Computed values

PdCrO4 (No. 65) by DFT-r2SCAN -> phonon entropy at 50 K 2.4 J/(mol K), phonon entropy at 100 K 14.4 J/(mol K), phonon entropy at 200 K 52.2 J/(mol K), phonon entropy at 298 K 89.4 J/(mol K), phonon entropy at 600 K 175.8 J/(mol K), phonon entropy at 1000 K 247.8 J/(mol K)
strontium azide (Sr(N3)2) (No. 70) by DFT-r2SCAN -> phonon entropy at 50 K 13.3 J/(mol K), phonon entropy at 100 K 47.6 J/(mol K), phonon entropy at 200 K 107.8 J/(mol K), phonon entropy at 298 K 151.9 J/(mol K), phonon entropy at 600 K 243.6 J/(mol K), phonon entropy at 1000 K 320.6 J/(mol K)
BaInIO6 (P312) by DFT-r2SCAN -> phonon entropy at 50 K 22.5 J/(mol K), phonon entropy at 100 K 62.1 J/(mol K), phonon entropy at 200 K 135.0 J/(mol K), phonon entropy at 298 K 196.2 J/(mol K), phonon entropy at 600 K 330.3 J/(mol K), phonon entropy at 1000 K 439.2 J/(mol K)
TiSn7O16 (Immm) by DFT-r2SCAN -> phonon entropy at 50 K 19 J/(mol K), phonon entropy at 100 K 89 J/(mol K), phonon entropy at 200 K 262 J/(mol K), phonon entropy at 298 K 418 J/(mol K), phonon entropy at 600 K 770 J/(mol K), phonon entropy at 1000 K 1061 J/(mol K)
Nb2NiSe2S4 (C2/m) by r²SCAN+rVV10 -> phonon entropy at 50 K 21.6 J/(mol K), phonon entropy at 100 K 71.1 J/(mol K), phonon entropy at 200 K 171.0 J/(mol K), phonon entropy at 298 K 246.6 J/(mol K), phonon entropy at 600 K 394.2 J/(mol K), phonon entropy at 1000 K 506.7 J/(mol K)
LaAlSi2 (P-3m1) by DFT-r2SCAN -> phonon entropy at 50 K 8.4 J/(mol K), phonon entropy at 100 K 31.6 J/(mol K), phonon entropy at 200 K 77.2 J/(mol K), phonon entropy at 298 K 110.8 J/(mol K), phonon entropy at 600 K 176.4 J/(mol K), phonon entropy at 1000 K 226.8 J/(mol K)
KAuF4 (I4/mcm) by DFT-r2SCAN -> phonon entropy at 50 K 29.4 J/(mol K), phonon entropy at 100 K 72.0 J/(mol K), phonon entropy at 200 K 139.2 J/(mol K), phonon entropy at 298 K 187.2 J/(mol K), phonon entropy at 600 K 283.2 J/(mol K), phonon entropy at 1000 K 357.6 J/(mol K)
barium titanium oxide (BaTiO3) (No. 15) by DFT-r2SCAN -> phonon entropy at 50 K 11.5 J/(mol K), phonon entropy at 100 K 35.5 J/(mol K), phonon entropy at 200 K 80.0 J/(mol K), phonon entropy at 298 K 116.5 J/(mol K), phonon entropy at 600 K 192.5 J/(mol K), phonon entropy at 1000 K 253.5 J/(mol K) [measured: BaTiO3 (P4mm): standard entropy 107.9 J/(mol K) (298 K)]
Hf2ZrN2 (R-3m) by DFT-r2SCAN -> phonon entropy at 50 K 7.5 J/(mol K), phonon entropy at 100 K 32.5 J/(mol K), phonon entropy at 200 K 81.0 J/(mol K), phonon entropy at 298 K 119.0 J/(mol K), phonon entropy at 600 K 198.0 J/(mol K), phonon entropy at 1000 K 259.5 J/(mol K)
sodium cadmium phosphate (NaCdPO4) (No. 62) by DFT-r2SCAN -> phonon entropy at 50 K 10.5 J/(mol K), phonon entropy at 100 K 39.2 J/(mol K), phonon entropy at 200 K 95.2 J/(mol K), phonon entropy at 298 K 140.0 J/(mol K), phonon entropy at 600 K 239.4 J/(mol K), phonon entropy at 1000 K 322.0 J/(mol K)
Sr2Al(CO3)F5 (P21/c) by DFT-r2SCAN -> phonon entropy at 50 K 19 J/(mol K), phonon entropy at 100 K 68 J/(mol K), phonon entropy at 200 K 169 J/(mol K), phonon entropy at 298 K 251 J/(mol K), phonon entropy at 600 K 424 J/(mol K), phonon entropy at 1000 K 565 J/(mol K)
C2H6N4NaO4P (No. 15) by r²SCAN+rVV10 -> phonon entropy at 50 K 22 J/(mol K), phonon entropy at 100 K 67 J/(mol K), phonon entropy at 200 K 151 J/(mol K), phonon entropy at 298 K 225 J/(mol K), phonon entropy at 600 K 409 J/(mol K), phonon entropy at 1000 K 581 J/(mol K)